Calculated properties

| Formula | Symmetry | Functional | Result |
|---|---|---|---|
| Nb2IrSi2 | C2/m | r2SCAN | conventional cell volume (Z = 4) 305.2 Å³ |
| K$_2$NaVF$_6$ | R$\bar{3}$m | r2SCAN+U | conventional cell volume (hexagonal axes, Z = 3) 428.1 Å³ |
| As$_2$SeSBr$_2$ | Pm | PET-OMat-S+D3(BJ) (machine-learned potential) | conventional cell volume (6 atoms) 154.5 Å³ |
| Au$_2$InBi | P$\bar{6}$m2 | r2SCAN | conventional cell volume (Z = 1) 96.32 Å³ |
| LaIrO$_5$ | P$\bar{1}$ | r2SCAN | conventional cell volume 206.4 Å³; number of atoms in the cell 14; volume per atom 14.74 Å³ |
| Ca$_4$RuN$_4$ | P$\bar{1}$ | r2SCAN | conventional cell volume 273.2 Å³; number of atoms in the cell 18; volume per atom 15.18 Å³ |
| Ga$_2$ScInN$_4$ | P2/m | rSCAN | conventional cell volume 85.63 Å³; number of formula units Z 1 |
| Cu4Ge2SeSTe4 | Cm, No. 8 | r2SCAN | conventional cell volume 585.4 Å³; number of formula units Z 2; volume per atom 24.39 Å³ |
| SbAs9Cl26 | P1 | rev-vdW-DF2 | conventional cell volume (36 atoms) 1091 Å³ |
| BaCdAs$_2$ | Imm2 | HSEsol | conventional cell volume 424.2 Å³; number of atoms in the cell 16 |
| 3R-gallium selenide | - | rev-vdW-DF2 | conventional cell volume (hexagonal axes) 299.5 Å³; number of atoms in the cell 12 |
| Pt$_3$Ga$_2$ | P6$_3$/mmc | r2SCAN | conventional cell volume 334.4 Å³; number of formula units Z 4 |
| chalcopyrite AgGaSe2 | I-42d | SevenNet-0 (machine-learned potential) | conventional cell volume (Z = 4) 413.0 Å³ |
| CsRbSrH$_4$ | Cmcm | r2SCAN | conventional cell volume (28 atoms) 706.1 Å³; volume per atom 25.22 Å³ |
| ordered Na$_{0.5}$Li$_{0.5}$H | P4/mmm | PBEsol+D3(BJ) | conventional cell volume 41.44 Å³; number of atoms in the cell 4 |
| RuAl2 | P-3m1 | PBE | conventional cell volume (3 atoms) 45.13 Å³ |